{"formula": "Sn2HfSiO8", "sg": "Cmmm, orthorhombic", "xc": "r2SCAN", "cell volume V (24 atoms) [Å³]": 264.7}
{"formula": "BeCN2", "sg": "Pc, monoclinic", "xc": "r2SCAN", "cell volume V (16 atoms) [Å³]": 114.9, "volume per atom [Å³]": 7.180}
{"formula": "MgZnSnSe4", "sg": "I-4", "xc": "PBEsol", "cell volume V (Z = 2) [Å³]": 370.3}
{"formula": "SnMoSe4", "sg": "P2/m, monoclinic", "xc": "rev-vdW-DF2", "cell volume V (6 atoms) [Å³]": 141.0, "volume per atom [Å³]": 23.49}
{"formula": "CoGe", "sg": "F-43m, cubic", "xc": "MACE-MPA-0 (machine-learned potential)", "cell volume V (8 atoms) [Å³]": 150.6, "volume per atom [Å³]": 18.83}
{"formula": "Mn(OH)Br", "sg": "C2/m", "xc": "r²SCAN+rVV10", "cell volume V [Å³]": 244.8, "number of formula units Z": 4, "volume per atom [Å³]": 15.30}
{"formula": "Cs2SnH6", "sg": "Fm-3m, cubic", "xc": "r2SCAN", "cell volume V (36 atoms) [Å³]": 715.3}
{"formula": "Na2VTeO6", "sg": "Ima2", "xc": "r2SCAN", "cell volume V [Å³]": 511.6, "number of atoms in the cell": 40}
{"formula": "Cu2Ag4GaSn", "sg": "Amm2, orthorhombic", "xc": "PBEsol", "cell volume V (Z = 2) [Å³]": 254.8}
{"formula": "LaAgZn3", "sg": "I4mm, tetragonal", "xc": "r2SCAN", "cell volume V [Å³]": 202.5, "number of formula units Z": 2, "volume per atom [Å³]": 20.25}
{"formula": "Li2ZnSnSeTe3", "sg": "Cm, monoclinic", "xc": "MACE-MPA-0 (machine-learned potential)", "cell volume V [Å³]": 480.7, "number of formula units Z": 2}
{"formula": "Mo2AsN", "sg": "P-6m2, hexagonal", "xc": "PBEsol", "cell volume V [Å³]": 50.44, "number of formula units Z": 1}
{"formula": "MgCdZn5Se7", "sg": "R3m, rhombohedral", "xc": "MACE-MPA-0 (machine-learned potential)", "cell volume V (hexagonal axes, 42 atoms) [Å³]": 1053}
{"formula": "MgZnSc4Se8", "sg": "F-43m, cubic", "xc": "r2SCAN", "cell volume V (56 atoms) [Å³]": 1366, "volume per atom [Å³]": 24.39}
{"formula": "Pt3As2Se2", "sg": "I213, cubic", "xc": "PBE", "cell volume V (28 atoms) [Å³]": 551.3}
{"formula": "InAlGa2P3As", "sg": "Pm, monoclinic", "xc": "r2SCAN", "cell volume V [Å³]": 178.0, "number of atoms in the cell": 8}
{"formula": "Na3Li(SO4)2·6H2O", "sg": "R3c, rhombohedral", "xc": "HSE06", "cell volume V (hexagonal axes) [Å³]": 1880, "number of formula units Z": 6, "volume per atom [Å³]": 9.790}
{"formula": "V6CoPd", "sg": "Pm-3, cubic", "xc": "r2SCAN", "cell volume V (Z = 1) [Å³]": 104.3}
{"formula": "PbSiO4", "sg": "I41/amd, tetragonal", "xc": "r2SCAN", "cell volume V [Å³]": 278.6, "number of atoms in the cell": 24}
{"formula": "Ru2PtNiAl4", "sg": "R-3m", "xc": "PET-OMat-S (machine-learned potential)", "cell volume V (hexagonal axes) [Å³]": 320.2, "number of formula units Z": 3}
{"formula": "RbTlPuSe3", "sg": "P21/m", "xc": "r²SCAN+rVV10", "cell volume V [Å³]": 379.8, "number of atoms in the cell": 12}
{"formula": "HfPt2S2Se4", "sg": "P3m1", "xc": "HSE06+D3", "cell volume V [Å³]": 196.8, "number of atoms in the cell": 9}
{"formula": "CaMg4Co", "sg": "Cmmm, orthorhombic", "xc": "PBE", "cell volume V [Å³]": 1059, "number of atoms in the cell": 48, "volume per atom [Å³]": 22.06}
{"formula": "Bi3InS6", "sg": "R3m", "xc": "HSE06+D3", "cell volume V (hexagonal axes) [Å³]": 714.6, "number of formula units Z": 3, "volume per atom [Å³]": 23.82}
{"formula": "YCd2NpO6", "sg": "R3, rhombohedral", "xc": "r²SCAN+U", "cell volume V (hexagonal axes) [Å³]": 429.0, "number of atoms in the cell": 30, "volume per atom [Å³]": 14.30}
{"formula": "InSe2", "sg": "C2/m, monoclinic", "xc": "LDA", "cell volume V [Å³]": 297.1, "number of formula units Z": 4, "volume per atom [Å³]": 24.76}
{"formula": "Pb2WMoO8", "sg": "I-4", "xc": "PBE", "cell volume V (24 atoms) [Å³]": 374.8}
{"formula": "RhCuAg3", "sg": "Cm, monoclinic", "xc": "PBEsol", "cell volume V (10 atoms) [Å³]": 149.9, "volume per atom [Å³]": 14.99}
{"formula": "Ba6Al3GaGe2Si2", "sg": "P1, triclinic", "xc": "MACE-MPA-0 (machine-learned potential)", "cell volume V (14 atoms) [Å³]": 440.0}
{"formula": "SnZnO2", "sg": "I-42d, tetragonal", "xc": "PBEsol", "cell volume V [Å³]": 242.4, "number of formula units Z": 4}
{"formula": "K6U5O15(AsO4)2", "sg": "P21/c, monoclinic", "xc": "r2SCAN", "cell volume V (Z = 2) [Å³]": 1207, "volume per atom [Å³]": 16.77}
{"formula": "Rh2PtCu2Al3", "sg": "Cmm2, orthorhombic", "xc": "LDA", "cell volume V (16 atoms) [Å³]": 209.2}